DFT results

Q: What does r2SCAN meta-GGA give for hexagonal BaGa₂Sn₃ (P6/mmm)?
A: The color coordinate L* is 90, the CIELAB a* (+ red, − green) is 0.00, the b* value is 3 and the metric chroma C*ab is 3.